First-principles data

* ScFe4Si2 [P4_2/mnm, No. 136]: PBEsol+DMFT electronic specific-heat coefficient γ 54.817 mJ/(mol K²)
* NiZn8 [I4/mmm, No. 139]: r2SCAN formation energy relative to the convex hull 71 meV atom⁻¹, energy of cohesion 1.88 eV per atom, DOS(E_F) 0.22 per eV per atom, bare Sommerfeld coefficient 4.59 mJ/(mol K²), density 8.06 g/cm3
* ThCr2Ge2 [I4/mmm, No. 139]: r2SCAN formation energy relative to the convex hull 0.0 meV atom⁻¹, energy of cohesion 4.65 eV per atom, DOS(E_F) 0.32 per eV per atom, bare Sommerfeld coefficient 3.85 mJ/(mol K²), density 8.42 g/cm3, spin-orbit-corrected formation energy per atom -0.518 eV per atom
* Sc3RuGa2AlGe2 [Amm2, No. 38]: r2SCAN formation energy relative to the convex hull 5 meV atom⁻¹, energy of cohesion 4.73 eV per atom, DOS(E_F) 0.24 per eV per atom, bare Sommerfeld coefficient 5.04 mJ/(mol K²), density 5.82 g/cm3
* YCo2Al9 [P6/mmm, No. 191]: r2SCAN formation energy relative to the convex hull 61 meV atom⁻¹, energy of cohesion 4.16 eV per atom, DOS(E_F) 0.34 per eV per atom, bare Sommerfeld coefficient 9.6 mJ/(mol K²), density 3.73 g/cm3
* YMgScSe4 [Imma, No. 74]: r2SCAN+rVV10 vibrational contribution to the entropy at 50 K 28.0 J/(mol K), vibrational contribution to the entropy at 100 K 85.4 J/(mol K), vibrational contribution to the entropy at 200 K 179.9 J/(mol K), vibrational contribution to the entropy at 298 K 244.3 J/(mol K), vibrational contribution to the entropy at 600 K 362.6 J/(mol K), vibrational contribution to the entropy at 1000 K 450.8 J/(mol K)
* delafossite CuScO2 [R-3m], element: Cu: harmonic phonons in HSE06 (as a correction to r2SCAN's) first phononic band gap edge ratio ω_top/ω_bottom from HSE06 (1 when there is no gap) 1.07, zero-point vibrational energy calculated with HSE06 62.8 meV atom⁻¹, HSE06 vibrational entropy S_vib at 298 K 83.6 J/(mol K), HSE06 harmonic constant-volume heat capacity C_V at 298 K 78.0 J/(mol K), HSE06 Cu-projected mean phonon frequency 161 cm⁻¹, average force constant of copper (HSE06) 170 N/m
* Na4Y3MnS8 [R-3m, No. 166]: r2SCAN formation energy relative to the convex hull 48 meV atom⁻¹, energy of cohesion 4.57 eV per atom, DOS(E_F) 0.16 per eV per atom, bare Sommerfeld coefficient 6.1 mJ/(mol K²), density 3.20 g/cm3
* Co2GeP [P21/c]: r2SCAN formation energy relative to the convex hull 0.0 meV atom⁻¹, energy of cohesion 4.55 eV per atom, DOS(E_F) 0.17 per eV per atom, bare Sommerfeld coefficient 1.60 mJ/(mol K²), density 7.70 g/cm3
* L10 VPt: PBEsol absolute entropy at 298.15 K 63.42 J/(mol K)
* MnCo2Ni9 [P4/mmm, No. 123]: r2SCAN formation energy relative to the convex hull 15 meV atom⁻¹, energy of cohesion 4.61 eV per atom, DOS(E_F) 0.99 per eV per atom, bare Sommerfeld coefficient 27.8 mJ/(mol K²), density 8.95 g/cm3
* SrCaN [C2/m, No. 12]: r2SCAN+rVV10 formation energy relative to the convex hull 5 meV atom⁻¹, energy of cohesion 3.81 eV per atom, DOS(E_F) 0.28 per eV per atom, bare Sommerfeld coefficient 1.98 mJ/(mol K²), density 2.96 g/cm3
* (110)-oriented RhNiZn2 surface [Fm-3m, No. 225], thickness t = 8.2 Å: PBEsol+DMFT electronic specific-heat coefficient γ 6.064 mJ/(mol K²)
* LaAuAl3 [I4mm, No. 107], element: Au: PBEsol, harmonic, at constant volume harmonic C_v(298 K) from PBEsol 114.5 J/(mol K)
* Zr4PdCu3 [Pmm2, No. 25]: r2SCAN formation energy relative to the convex hull 41 meV atom⁻¹, energy of cohesion 5.08 eV per atom, DOS(E_F) 0.73 per eV per atom, bare Sommerfeld coefficient 13.84 mJ/(mol K²), density 7.67 g/cm3
* Zr3BN5 [Pbam, No. 55]: PET-MAD, harmonic, at constant volume, on a structure that the potential relaxed and DFT didn't lattice specific heat C_v at 298 K (harmonic phonons, ML potential) 153.9 J/(mol K)